Calculated properties

trigonal CoY₂Se₂F₄ (No. 164) / r2SCAN+rVV10 / net magnetic moment 0.00 μB per atom